First-principles data

Task: estimate the PBEsol+SOC result for the lithium neptunium oxide Li₃NpO₄ (Fmmm) (remark: another spin order may be lower).
Answer: total spin moment 1.68 μB/formula unit

Q: What does HSE06 give for Hg1 O4 Si2 (Imma)?
A: The total spin moment is 0.00 μB/formula unit.

Task: estimate the LAK result for the lanthanum gallium iron oxide La₂GaFeO₆ (R3̄) (remark: not the ground state).
Answer: total spin moment 5.0 μB/formula unit

Task: estimate the PBE result for L12 NbZn₃.
Answer: total spin moment 0.00 μB/formula unit

Task: estimate the PBE result for the yttrium copper silicide YCuSi (P6̄2m).
Answer: total spin moment 0.00 μB/formula unit

Q: What does r²SCAN give for intermetallic Sc₂Fe₃Co (R3̄m)?
A: The total spin moment is 6.79 μB/formula unit.

Q: What does PBE give for intermetallic La₉Ni (P6̄m2)?
A: The total spin moment is 0.00 μB/formula unit.

Q: What does r²SCAN give for intermetallic Fe₅Co₃Pt₂ (P4/mmm) (remark: another spin order may be lower)?
A: The total spin moment is 20.69 μB/formula unit.

Task: estimate the r²SCAN result for intermetallic RhIn (P6/mmm).
Answer: total spin moment 0.00 μB/formula unit

Task: estimate the r2SCAN+U result for Sr2VWO6 (C2/m).
Answer: total spin moment 0.00 μB/formula unit

Q: What does HSE06 give for intermetallic HfAl₂Mn₃ (P4/mmm) (remark: another spin order may be lower)?
A: The total spin moment is 11.03 μB/formula unit.

Task: estimate the r²SCAN result for CrB-type CaSi (Cmcm).
Answer: total spin moment 0.00 μB/formula unit

Q: What does r²SCAN give for Cu2 Ge1 Se3 (Cc)?
A: The total spin moment is 0.00 μB/formula unit.

Task: estimate the r²SCAN result for Ca2ZnP2 (Cmc21).
Answer: total spin moment 0.00 μB/formula unit

Q: What does r²SCAN give for Mn5Fe3Si16 (P4/mmm) (remark: the magnetic order is undecided)?
A: The total spin moment is 2.34 μB/formula unit.

Task: estimate the HSE06 result for Al1 As1 Cd1 Te1 (R3m).
Answer: total spin moment 0.00 μB/formula unit

Q: What does HSEsol give for K4NaAl5Te10 (I-4)?
A: The total spin moment is 0.00 μB/formula unit.

Q: What does r²SCAN give for intermetallic Ba₂Ni₂Cu (Cmce)?
A: The total spin moment is 0.00 μB/formula unit.

Q: What does r²SCAN give for GeHPO₃·H₂O (P1)?
A: The total spin moment is 0.00 μB/formula unit.

Task: estimate the r²SCAN result for Pd17Se15 (Pm-3m).
Answer: total spin moment 0.00 μB/formula unit

Task: estimate the r²SCAN result for the copper zinc indium sulfide CuZn₃InS₅ (P1).
Answer: total spin moment 0.00 μB/formula unit

Task: estimate the r2SCAN+rVV10 result for Ga4GeSb2Se (I-42m).
Answer: total spin moment 0.00 μB/formula unit

Q: What does r2SCAN+U+rVV10 give for the manganese chloride MnCl₂ (Fd3̄m) (remark: the magnetic order is undecided)?
A: The total spin moment is 5.00 μB/formula unit.

Q: What does PBE give for Co1 Ge2 Pd5 Si1 (Pm) (remark: another spin order may be lower)?
A: The total spin moment is 1.05 μB/formula unit.

Task: estimate the r²SCAN result for L12 LiAl₃.
Answer: total spin moment 0.00 μB/formula unit

Q: What does PBEsol give for the sodium uranium fluoride NaUF₆ (R3̄) (remark: another spin order may be lower)?
A: The total spin moment is 1.00 μB/formula unit.

Q: What does r2SCAN+U give for the lead plutonium oxide Pb₃PuO₆ (R3̄)?
A: The total spin moment is 2.0 μB/formula unit.

Task: estimate the r²SCAN result for the cesium palladium fluoride Cs₂PdF₅ (P4/mmm).
Answer: total spin moment 0.00 μB/formula unit

Task: estimate the r²SCAN result for Na4Ca5Mn2Te9 (I4/mmm).
Answer: total spin moment 0.00 μB/formula unit

Task: estimate the HISS result for the titanium vanadium oxide TiVO₄ (Pmma).
Answer: total spin moment 1.00 μB/formula unit

Task: estimate the r²SCAN result for Rb5AuBi2 (C2/m).
Answer: total spin moment 0.00 μB/formula unit

Q: What does r2SCAN+U give for Br4 I2 Pu1 Rb2 (C2/m)?
A: The total spin moment is 0.00 μB/formula unit.